DFT results

- ZrNbSiC (space group #186): DFT (PBEsol) cell volume V (8 atoms) 116.6 Å³
- Zn₅S₄Te (space group #82): AM05 cell volume V 418.9 Å³, number of formula units Z 2
- aluminum antimonide (AlSb) (space group #194): DFT (PBEsol) cell volume V 92.54 Å³, number of formula units Z 2
- NbBO4 (space group I41/a): DFT (r2SCAN) cell volume V (24 atoms) 196.1 Å³